Pd2RhS2 (Ibam) | DFT (r2SCAN) | absorption of a small sphere in water (400 to 700 nm): 15 μm²/μm³ | absorption of a small sphere in water (700 to 1350 nm): 4.5 μm²/μm³